Compound, Symmetry, Theory, Result
ordered ZrSb₀.₂₅As₀.₂₅P₀.₅, P-6m2, DFT (r2SCAN), "electrons per atom (filled shells, Zr 4d) 3.1; band centre from the Fermi level (filled shells, Zr 4d) -2.90 eV; electrons per atom (filled shells, Sb 5s) 1.5; band centre from the Fermi level (filled shells, Sb 5s) -9.73 eV; electrons per atom (filled shells, Sb 5p) 3.6; band centre from the Fermi level (filled shells, Sb 5p) -2.95 eV"
Zr₆InBi₂, P-62m, DFT (r2SCAN), "electrons per atom (filled shells, Bi 6s) 1.6; band centre from the Fermi level (filled shells, Bi 6s) -11.78 eV; electrons per atom (filled shells, Bi 6p) 3.6; band centre from the Fermi level (filled shells, Bi 6p) -3.52 eV"
Mg₃Ni₆Si₂, Im-3m, DFT (r2SCAN), "electrons per atom (filled shells, Ni 3d) 9.0; band centre from the Fermi level (filled shells, Ni 3d) -2.04 eV; electrons per atom (filled shells, Si 3p) 3.4; band centre from the Fermi level (filled shells, Si 3p) -4.43 eV"
Ti₃CAsN, P-3m1, DFT (r2SCAN), "electrons per atom (filled shells, Ti 3d) 2.7; band centre from the Fermi level (filled shells, Ti 3d) -3.14 eV; electrons per atom (filled shells, C 2p) 3.4; band centre from the Fermi level (filled shells, C 2p) -3.43 eV; electrons per atom (filled shells, As 4s) 1.6; band centre from the Fermi level (filled shells, As 4s) -11.66 eV"
Li₂GeWO₆, R3, DFT (r2SCAN), "electrons per atom (filled shells, Ge 4s) 0.6; band centre from the valence band top (filled shells, Ge 4s) -6.70 eV; electrons per atom (filled shells, Ge 4p) 0.9; band centre from the valence band top (filled shells, Ge 4p) -4.10 eV; electrons per atom (filled shells, W 5d) 3.0; band centre from the valence band top (filled shells, W 5d) -3.92 eV"
SrYMg₂, P4/mmm, DFT (r2SCAN), "electrons per atom (filled shells, Y 4d) 2.5; band centre from the Fermi level (filled shells, Y 4d) -1.02 eV"
AgNi₂F₆, P4₂/mnm, r²SCAN+U, "electrons per atom (filled shells, Ag 4d) 9.3; band centre from the valence band top (filled shells, Ag 4d) -2.43 eV; electrons per atom (filled shells, Ni 3d) 8.1; band centre from the valence band top (filled shells, Ni 3d) -2.29 eV; electrons per atom (filled shells, F 2p) 5.7; band centre from the valence band top (filled shells, F 2p) -3.66 eV"
KPaVO₄, Imma, r²SCAN+U, "electrons per atom (filled shells, V 3d) 3.4; band centre from the valence band top (filled shells, V 3d) -0.89 eV; electrons per atom (filled shells, O 2p) 4.8; band centre from the valence band top (filled shells, O 2p) -4.14 eV"